ZrPtS2Se2 (space group No. 12) by r2SCAN+rVV10 → conventional cell volume (Z = 2) 274.4 Å³, volume per atom 22.87 Å³
PbCdSn2Te4 (space group No. 74) by r2SCAN → conventional cell volume 1021 Å³, number of formula units Z 4
ordered Mg0.5Zn0.5Al2O4 (space group No. 216) by PBEsol → conventional cell volume (56 atoms) 535.5 Å³
La2ScAlO6 (space group No. 123) by r2SCAN → conventional cell volume (10 atoms) 120.8 Å³
LaPd (space group No. 194) by HSE06 → conventional cell volume (Z = 2) 108.4 Å³
ordered Sn0.5Ge0.25Si0.25 (space group No. 160) by r2SCAN+rVV10 → conventional cell volume (hexagonal axes, 24 atoms) 666.6 Å³
Al2HfS5 (space group No. 12) by r2SCAN+rVV10 → conventional cell volume (32 atoms) 655.0 Å³
Ca3Ga3NbSi2O14 (space group P321) by r2SCAN → conventional cell volume 282.9 Å³, number of formula units Z 1
LiBiS2 (space group No. 141) by r2SCAN → conventional cell volume 345.9 Å³, number of atoms in the cell 16
ZrTiVN3 (space group P3m1) by PBEsol → conventional cell volume 58.92 Å³, number of formula units Z 1
Li4CaSeI4 (space group No. 156) by r2SCAN → conventional cell volume (Z = 1) 311.1 Å³
TaV3CN (space group No. 8) by r2SCAN → conventional cell volume (Z = 2) 137.2 Å³
AlGa2As3 (space group Imm2) by LDA → conventional cell volume (Z = 2) 267.1 Å³, volume per atom 22.26 Å³
germanium by r2SCAN → conventional cell volume 182.9 Å³, number of atoms in the cell 8, volume per atom 22.87 Å³
MgSc3GeN5 (space group No. 1) by r2SCAN → conventional cell volume (Z = 8) 919.2 Å³
RhPd7Pt4 (space group No. 164) by r2SCAN → conventional cell volume 179.6 Å³, number of atoms in the cell 12, volume per atom 14.97 Å³
Cs2Cu2SnSe4 (space group No. 21) by HSE06 → conventional cell volume (Z = 2) 545.8 Å³, volume per atom 30.32 Å³
KZnBi (space group P4/nmm) by MACE-MPA-0 (machine-learned potential) → conventional cell volume (Z = 2) 192.4 Å³, volume per atom 32.07 Å³
LiFeTi2O6 (space group No. 146) by PBEsol (remark: not the ground state) → conventional cell volume (hexagonal axes, Z = 3) 298.6 Å³
arsenic telluride (space group No. 167) by PBEsol → conventional cell volume (hexagonal axes) 875.3 Å³, number of formula units Z 6
ZnIn8 (space group I4/mmm) by PET-OMAD-S (machine-learned potential) → conventional cell volume (Z = 2) 439.7 Å³
Zn7Rh2 (space group No. 162) by optB88-vdW → conventional cell volume (9 atoms) 127.4 Å³, volume per atom 14.15 Å³
BiPd (space group No. 194) by PW91 → conventional cell volume 94.45 Å³, number of atoms in the cell 4
BaBePH (space group P3m1) by MACE-MPA-0 (machine-learned potential) → conventional cell volume 71.66 Å³, number of atoms in the cell 4